crystal & space group & system & functional & remark & result \\
\hline
N2 O3 Zr3 & Cm & N_i, defect formation energy minimized over growth conditions & r2SCAN with HSE06 band edges & further charges may be stable & formation energy at the VBM for charge state +3 -0.91 eV; formation energy at the VBM for charge state +2 0.51 eV; formation energy at the VBM for charge state +1 1.72 eV; formation energy at the VBM for charge state 0 3.13 eV; formation energy at the VBM for charge state -1 4.96 eV \\
Bi1 In1 Se3 & R3m & Tb_Bi, defect formation energy minimized over growth conditions & r2SCAN+rVV10 with HSE06 band edges & - & formation energy at the VBM for charge state +2 1.11 eV; formation energy at the VBM for charge state 0 0.37 eV; formation energy at the VBM for charge state -1 1.87 eV; formation energy at the VBM for charge state -2 3.39 eV \\
As1 Bi2 Ca6 P1 & P2_1/c & Bi_P, defect formation energy minimized over growth conditions & r2SCAN+rVV10 with HSE06 band edges & - & formation energy at the VBM for charge state +2 0.86 eV; formation energy at the VBM for charge state +1 0.73 eV; formation energy at the VBM for charge state 0 0.91 eV; formation energy at the VBM for charge state -2 4.43 eV \\
lisiguangite (BiCuPtS3) & - & F_S, Wyckoff position 4a at (0.24, 0.13, 0.91), chemical potentials most favourable to the defect & r2SCAN with HSE06 band edges & - & formation energy at the VBM for charge state +1 0.67 eV; formation energy at the VBM for charge state 0 1.77 eV; formation energy at the VBM for charge state -1 2.53 eV \\
Ba1 Cu1 Sc1 Se1 Te2 & Cmcm & N_Te, defect formation energy minimized over growth conditions & r2SCAN+rVV10 with HSE06 band edges & - & formation energy at the VBM for charge state 0 2.72 eV; formation energy at the VBM for charge state -1 2.74 eV \\
Ca1 O6 V2 & C2/m & La_Ca, defect formation energy minimized over growth conditions & r2SCAN with HSE06 band edges & - & formation energy at the VBM for charge state +1 -2.45 eV; formation energy at the VBM for charge state 0 1.01 eV \\
o'-P2O5 & - & Li_i, defect formation energy minimized over growth conditions & r2SCAN+rVV10 with HSE06 band edges & - & formation energy at the VBM for charge state +1 -2.66 eV \\
Te2O5 & P21 & N on O's site, site 2a at 0.03 0.65 0.1, in equilibrium with the phases into which the crystal would decompose & r2SCAN with HSE06 band edges & - & formation energy at the VBM for charge state +3 1.91 eV; formation energy at the VBM for charge state +2 2.59 eV; formation energy at the VBM for charge state 0 4.70 eV; formation energy at the VBM for charge state -1 6.33 eV \\
Be1 Cd1 S2 & I-42d & S_i, defect formation energy minimized over growth conditions & r2SCAN with HSE06 band edges & - & formation energy at the VBM for charge state +2 1.15 eV; formation energy at the VBM for charge state +1 1.45 eV; formation energy at the VBM for charge state 0 2.19 eV; formation energy at the VBM for charge state -2 8.56 eV \\
As3 In4 P1 & Pmm2 & V_P, defect formation energy minimized over growth conditions & r2SCAN+rVV10 with HSE06 band edges & - & formation energy at the VBM for charge state +3 1.77 eV; formation energy at the VBM for charge state +2 1.95 eV; formation energy at the VBM for charge state +1 1.73 eV; formation energy at the VBM for charge state 0 2.30 eV; formation energy at the VBM for charge state -1 2.63 eV; formation energy at the VBM for charge state -2 3.96 eV \\
Cd2 Hg1 Se3 & Cc & V_Se, Wyckoff position 4a at (0.37, 0.42, 0.12), chemical potentials most favourable to the defect & r2SCAN+rVV10 with HSE06 band edges & further charges may be stable & formation energy at the VBM for charge state +2 0.24 eV; formation energy at the VBM for charge state 0 1.57 eV \\
Ga6 O14 Sr5 & P2_1/c & N_O, 4e site at (0.34, 0.24, 0.64), most favorable growth conditions for the defect & r2SCAN with HSE06 band edges & - & formation energy at the VBM for charge state +3 -0.74 eV; formation energy at the VBM for charge state 0 2.11 eV; formation energy at the VBM for charge state -1 4.69 eV \\
double perovskite Sr2InNbO6 & P2_1/c & Sr_In, defect formation energy minimized over growth conditions & r2SCAN with HSE06 band edges & further charges may be stable & formation energy at the VBM for charge state +1 1.73 eV; formation energy at the VBM for charge state 0 2.03 eV; formation energy at the VBM for charge state -1 3.09 eV \\
Mo1 Se2 Te2 W1 & P-6m2 & Re_W, defect formation energy minimized over growth conditions & r2SCAN+rVV10 with HSE06 band edges & - & formation energy at the VBM for charge state +1 0.74 eV; formation energy at the VBM for charge state 0 1.42 eV; formation energy at the VBM for charge state -1 2.80 eV \\
Ga7 Se10 & R32 & As_Se, 18f site at (0.03, 0.47, 0.39), most favorable growth conditions for the defect & r2SCAN+rVV10 with HSE06 band edges & - & formation energy at the VBM for charge state +1 0.72 eV; formation energy at the VBM for charge state -1 1.72 eV \\
O6 Sb1 Sc1 Ti1 & P-31c & N_O, defect formation energy minimized over growth conditions & r2SCAN with HSE06 band edges & further charges may be stable & formation energy at the VBM for charge state +2 0.14 eV; formation energy at the VBM for charge state +1 1.97 eV; formation energy at the VBM for charge state 0 3.63 eV; formation energy at the VBM for charge state -1 5.89 eV \\